First-principles data

| crystal | symmetry | functional | result |
|---|---|---|---|
| intermetallic Nb2Ag | P4/nmm | HSE06 | cell volume 106.4 Å³; number of formula units Z 2 |
| alpha-quartz silicon dioxide | - | rigid-ion Morse (force field) | volume of the unit cell (Z = 3) 114.1 Å³; volume per atom 12.68 Å³ |
| intermetallic CdPd5Zn2 | P4/mmm | PBEsol | unit-cell volume (Z = 2) 235.4 Å³; volume per atom 14.71 Å³ |
| Ca (calcium) | P63/mmc | revTPSS | unit cell volume (4 atoms) 167.2 Å³ |
| WSi4As2P4 | P-6m2 | rev-vdW-DF2 | volume of the conventional unit cell (11 atoms) 222.4 Å³ |
| barium palladium gold phosphide (Ba2PdAuP2) | Amm2 | r2SCAN | volume of the conventional unit cell 301.3 Å³; number of formula units Z 2; volume per atom 25.11 Å³ |
| Zr4TiC2Se | P-6m2 | MACE-MPA-0 (machine-learned potential) | unit-cell volume 136.8 Å³; number of formula units Z 1 |
| NaKInGaF6 | F-43m | r2SCAN | volume of the conventional unit cell 573.7 Å³; number of formula units Z 4; volume per atom 14.34 Å³ |
| niobium iron arsenide (Nb6FeAs2) | P-62m | r2SCAN+rVV10 | volume of the conventional unit cell 147.6 Å³; number of formula units Z 1 |
| NaCuSe | P4/nmm | revPBE | unit cell volume (Z = 2) 121.9 Å³ |
| lanthanum yttrium scandium oxide (LaY2ScO6) | Cm | SevenNet-0 (machine-learned potential) | unit-cell volume (20 atoms) 287.4 Å³ |
| SrSc2O4 | Fd-3m | PBEsol | conventional cell volume 779.7 Å³; number of formula units Z 8 |
| intermetallic Nb2MoRu | Fm-3m | r2SCAN | unit cell volume (Z = 4) 258.9 Å³ |
| potassium lanthanum titanium oxide (KLaTiO4) | P4/nmm | MACE-MPA-0 (machine-learned potential) | unit cell volume 204.7 Å³; number of atoms in the cell 14 |
| CsTiSeS2 | P-1 | PET-MAD-S 1.6+D3(BJ) (machine-learned potential) | volume of the unit cell 304.1 Å³; number of formula units Z 2 |
| intermetallic CaAuBi | P63mc | PBEsol | cell volume V (Z = 2) 152.8 Å³ |
| yttrium gold silicide (Y2AuSi3) | Fddd | r2SCAN | unit cell volume 1904 Å³; number of formula units Z 16 |
| LiZn2AlSe4 | I-42m | r2SCAN | unit-cell volume 365.2 Å³; number of formula units Z 2 |
| copper tungsten oxide (Cu3WO6) | Pa-3 | HSE06 | unit-cell volume 947.2 Å³; number of atoms in the cell 80 |
| intermetallic Ag5CuSn2 | Pm | PET-OMat-S (machine-learned potential) | unit cell volume (8 atoms) 149.5 Å³; volume per atom 18.68 Å³ |
| tin zirconium titanium oxide (Sn2ZrTiO6) | P4/mmm | SevenNet-l3i5 (machine-learned potential) | conventional cell volume 135.4 Å³; number of formula units Z 1 |
| iron boride (Fe5B) | P-6m2 | r2SCAN | volume of the conventional unit cell 66.54 Å³; number of atoms in the cell 6 |
| ZrPtSSe3 | P3m1 | rVV10 | unit-cell volume 141.3 Å³; number of atoms in the cell 6; volume per atom 23.55 Å³ |
| Cs3Nb2AsSe11 | Cc | revTPSS | conventional cell volume (Z = 4) 2226 Å³ |